an optimally tuned hybrid (PBE-based) predicts that chalcopyrite magnesium germanium diarsenide has a tuned share of exact exchange at short range of 26.5 % and a spread of the Wannier function that it's tuned on of 3.26 Å².